Computed values

When Ba2NiRh (space group R3m) is calculated with r2SCAN+rVV10, the calculated isolated monolayer bandgap is 0.00 eV.
We ran r2SCAN+rVV10 on 2H-vanadium(IV) selenide (space group P6₃/mmc) and found that its calculated isolated monolayer bandgap is 0.65 eV.